According to BEEF-vdW, hexagonal SrHgSi (P6₃/mmc) has a lowest optical phonon frequency at Γ (imaginary shown as negative) of 40.85 1/cm. According to DFT-PBEsol, MgTiN2 (Pnma) has a lowest optical phonon frequency at Γ (imaginary shown as negative) of 123.7 1/cm, a mean κ_lat (T = 300 K) of 24.16 W/(m·K) and an orientation-averaged phonon thermal conductivity at 300 K for isotopically pure material of 24.62 W/(m·K). According to PET-OMat-S+D3(BJ) (machine-learned potential), β-GaSe (P6₃/mmc) (uniaxially strained by -1.5% along [11̄00]) has a lowest optical phonon frequency at Γ (imaginary shown as negative) of 18.15 1/cm. According to DFT-PBEsol, full-Heusler TiCo₂Ga ((001) plane strained biaxially by +1.5%) has a lowest optical phonon frequency at Γ (imaginary shown as negative) of 208.1 1/cm. At the DFT-HSE06 level, La4NiAl3 (Pmm2) shows a lowest optical phonon frequency at Γ (imaginary shown as negative) of -34.68 1/cm. According to DFT-r2SCAN, tetragonal La₂Ru₂GeSi (P4mm) (pressure: 2 GPa) has a lowest optical phonon frequency at Γ (imaginary shown as negative) of 97.24 1/cm. At the PET-MAD-S 1.6 (machine-learned potential) level, Pb5SSe4 (C2/m) shows a lowest optical phonon frequency at Γ (imaginary shown as negative) of 34.78 1/cm. According to DFT-r2SCAN, orthorhombic Bi₂GeO₅ (Cmc2₁) has a lowest optical phonon frequency at Γ (imaginary shown as negative) of 56.75 1/cm, an average ε∞ of 4.835 and a long-wavelength index of refraction (isotropic average) of 2.199. According to HSE03, orthorhombic TiMo₅ (Cmmm) (with the lattice vectors of VMo₅) has a lowest optical phonon frequency at Γ (imaginary shown as negative) of 205.8 1/cm. At the PET-OMAD-S (machine-learned potential) level, trigonal Mg₂Sn₄Se₅Te (P3m1) shows a lowest optical phonon frequency at Γ (imaginary shown as negative) of 33.94 1/cm. At the DFT-r2SCAN level, AlN (R3m) shows a lowest optical phonon frequency at Γ (imaginary shown as negative) of 144.4 1/cm, a mean κ_lat (T = 300 K) of 225.6 W/(m·K), a basal-plane (⊥ c) lattice thermal conductivity at T = 300 K of 248.3 W/(m·K), a κL along the c axis at 300 K of 180.2 W/(m·K) and an orientation-averaged phonon thermal conductivity at 300 K for isotopically pure material of 225.8 W/(m·K). As measured, AlN (2H, P63mc) has a thermal conductivity of 2.85 W/(cm K). As measured, AlN (P63mc) has a thermal conductivity of 260 W/(m K) (substrate ceramic) and a thermal conductivity of 170 W/(m K) (packaging material). At the DFT-r2SCAN level, L12 FePd₃ (Pm3̄m) ((110) plane strained biaxially by +1.5%) shows a lowest optical phonon frequency at Γ (imaginary shown as negative) of 118.5 1/cm.